{"formula": "β-TiAl2O5", "experimental value": "linear thermal expansion coefficient = 9.7 10⁻⁶/K (average value, mean over a temperature range), linear thermal expansion coefficient = 11.5 10⁻⁶/K (single crystal, along c)", "xc": "r²SCAN", "thermal expansion coefficient along the a axis at room temperature [ppm/K]": -5.7, "thermal expansion coefficient along the b axis at room temperature [ppm/K]": 8.2, "linear thermal expansion coefficient along the c axis at room temperature [ppm/K]": 18.3}